barium calcium molybdenum oxide (BaCaMo$_{4}$O$_{8}$) in Amm2, +1.2% uniaxial strain along [001]
functional: PET-OMat-S (machine-learned potential)
remark: doubtful: it relaxed to a cell whose proportions differ from the given one's by over 8%
lowest q = 0 optical phonon frequency ν$_{opt}$ (minus sign if imaginary): 68.56 cm⁻¹

CaAg in Cmcm
functional: PET-OMAD-S (machine-learned potential)
lowest q = 0 optical phonon frequency ν$_{opt}$ (minus sign if imaginary): 83.42 cm⁻¹

TlNaCdSnS4 in I-4
functional: vdW-DF-cx
remark: doubtful: it relaxed to a cell whose proportions differ from the given one's by over 8%
lowest q = 0 optical phonon frequency ν$_{opt}$ (minus sign if imaginary): -35.23 cm⁻¹

Cs$_{4}$SiGeS$_{6}$ in Cm
functional: PET-MAD-S 1.6+D3(BJ) (machine-learned potential)
lowest q = 0 optical phonon frequency ν$_{opt}$ (minus sign if imaginary): 30.32 cm⁻¹

GeSiO$_{4}$ in Cmmm, -2% biaxial strain in the (001) plane
functional: PBEsol
lowest q = 0 optical phonon frequency ν$_{opt}$ (minus sign if imaginary): 175.2 cm⁻¹
Tr(κ$_{L}$)/3 at 300 K: 58.24 W/(m·K)
average κ$_{L}$ at 300 K (isotopically pure): 61.68 W/(m·K)

cobalt platinum titanium silicide (Co$_{2}$PtTiSi$_{2}$) in P$\bar{4}$m2
functional: PET-OMat-S (machine-learned potential)
lowest q = 0 optical phonon frequency ν$_{opt}$ (minus sign if imaginary): 28.81 cm⁻¹

titanium germanide (Ti$_{2}$Ge) in I4/mcm
functional: HSE06
lowest q = 0 optical phonon frequency ν$_{opt}$ (minus sign if imaginary): 88.86 cm⁻¹

Zr5Ru in Cmmm
functional: HSE06
lowest q = 0 optical phonon frequency ν$_{opt}$ (minus sign if imaginary): 57.19 cm⁻¹